DFT results

Task: estimate the r2SCAN result for Ti₂Nb₂Ir [I4/mmm, tetragonal].
Answer: ω_p 5.17 eV, root-mean-square Fermi velocity 4.60 ×10⁵ m/s, ρ_0 × λ 8.71 ×10⁻¹⁶ Ω m², lowest free-carrier plasma energy 2.85 eV, maximum plasma energy ħω_p 6.01 eV and ρλ along the most favorable axis 6.45 ×10⁻¹⁶ Ω m²

Q: What does r2SCAN give for NaSr₂WO₆ [P2₁/c, monoclinic]?
A: The ω_p is 0.21 eV, the root-mean-square Fermi velocity is 0.57 ×10⁵ m/s, the ρ_0 × λ is 692 ×10⁻¹⁶ Ω m², the lowest free-carrier plasma energy is 0.15 eV, the maximum plasma energy ħω_p is 0.24 eV and the ρλ along the most favorable axis is 562 ×10⁻¹⁶ Ω m².